First-principles data

Q: What does rVV10 give for C4H12AuN2O6 (space group C2/c)?
A: The mean distance between the gold site and the 4 closest atoms is 2.308 Å.